Task: estimate the r2SCAN result for Zr3PdPt2In2Ga (Amm2).
Answer: worst-axis resistivity scaling figure of merit ρ0 × λ 329 ×10⁻¹⁶ Ω m²